DFT results

r2SCAN+rVV10 shifted to the HSE06 gap gives NaLaBr4 [P2/c] an onset of direct absorption at 1 per μm of 5.24 eV, a calculated onset above band gap of 0.19 eV, an onset of direct absorption at 10 per μm of 5.51 eV, a direct absorption at 589 nm of 0.00 per μm and an efficiency of an ideal solar cell 0.5 μm thick by direct absorption of 0.0 %.